We ran hybrid DFT (HSE06) on Cd6 S5 Se1 in R3 and found that its theoretical widest gap near the Fermi level is 2.063 eV and its theoretical gap between filled and empty levels is 2.063 eV.